Simulation summary

- YNiGa (Pnma): DFT (r2SCAN) absorption cross section per unit volume of a small sphere in water from 400 to 700 nm 20 μm²/μm³, absorption cross section per unit volume of a small sphere in water from 700 to 1350 nm 6.1 μm²/μm³
- Zn2Hg4TeSSe4 (Cm), superlattice, 2/2 stacking: DFT (r2SCAN) calculated density 7.096 g/cm³, average nearest-neighbor distance ⟨d_NN⟩ 2.511 Å, unit cell dimension a 7.392 Å, lattice parameter b 12.75 Å, cell length c 13.98 Å, ∠(a, c) of the conventional cell 90.16 deg